| Crystal | Symmetry | Method | Result | lab value |
|---|---|---|---|---|
| Mg2MnSnO6 | R3 | r²SCAN+U | Curie temperature 23 K; mean field temperature 29 K; Curie Weiss temperature 29 K; magnon bandwidth 7.4 meV; spin wave stiffness 22 meV Å²; exchange stiffness 0.25 pJ/m | - |
| bismuth nickelate | P$\bar{1}$, no. 2 | r2SCAN meta-GGA | Curie temperature 252 K; mean field temperature 349 K; Curie Weiss temperature -337 K; magnon bandwidth 106 meV | Curie temperature 290 K (perovskite), Curie-Weiss temperature -262 K (perovskite) |
| KCrCO$_{7}$P | P2$_{1}$, no. 4 | r²SCAN+U | Curie temperature 19 K; mean field temperature 44 K; Curie Weiss temperature 44 K; magnon bandwidth 21 meV; spin wave stiffness 14 meV Å²; exchange stiffness 0.08 pJ/m | - |
| ZnMgCsF$_{6}$ | Imma, no. 74 | r2SCAN meta-GGA | Curie temperature 138 K; mean field temperature 207 K; Curie Weiss temperature 207 K; magnon bandwidth 210 meV | - |
| VCrNa$_{2}$Se$_{4}$ | P2/m, no. 10 | r2SCAN meta-GGA | Curie temperature 111 K; mean field temperature 203 K; Curie Weiss temperature 188 K; magnon bandwidth 76 meV; spin wave stiffness 58 meV Å²; exchange stiffness 0.70 pJ/m | - |
| TiTl$_{2}$CsI$_{6}$ | P1, no. 1 | r²SCAN+U+rVV10 | Curie temperature 1.8 K; mean field temperature 2.5 K; Curie Weiss temperature 2.5 K; magnon bandwidth 1.9 meV | - |
| AgPt$_{4}$Pd$_{5}$ | P4/mmm, no. 123 | r2SCAN meta-GGA | Curie temperature 149 K; mean field temperature 215 K; Curie Weiss temperature 207 K; magnon bandwidth 593 meV | - |